Simulation summary

Compound, Symmetry, Theory, Remark, Result
Ba2BiTaO6, P4/mmm, GGA-PBE, -, cell volume V (Z = 1) 162.4 Å³
Hf3Zn2CdGa6, C2/m, r2SCAN+D3(BJ)-ATM, -, cell volume V (Z = 2) 398.1 Å³
trigonal tellurium, -, MACE-MPA-0+D3(BJ) (machine-learned potential), doubtful: it relaxed to a cell whose proportions differ from the given one's by over 8%, cell volume V 92.48 Å³; number of atoms in the cell 3
SrBe2As2, P-3m1, r2SCAN+rVV10, -, cell volume V (5 atoms) 94.70 Å³; volume per atom 18.94 Å³
V2MoGe6, C222, r2SCAN meta-GGA, -, cell volume V 263.7 Å³; number of formula units Z 2
Rb2NaMnO4, P21/m, r2SCAN+U, -, cell volume V 276.6 Å³; number of atoms in the cell 16
Mg3PdAl3SnGe, P-6, WC, -, cell volume V (Z = 1) 168.3 Å³
NaLuGeS4, P2_1, r2SCAN meta-GGA, -, cell volume V (14 atoms) 332.1 Å³
Sc2TeSe, P6_3/mmc, PET-OMat-S (machine-learned potential), -, cell volume V 182.2 Å³; number of formula units Z 2; volume per atom 22.78 Å³
Heusler Ru2FeSi, -, r2SCAN meta-GGA, -, cell volume V 202.9 Å³; number of atoms in the cell 16
CdF2, P42/mnm, r2SCAN+SOC, -, cell volume V (6 atoms) 91.53 Å³; volume per atom 15.26 Å³
Zr2IBr3, P2_1/m, r2SCAN+rVV10, -, cell volume V 331.7 Å³; number of formula units Z 2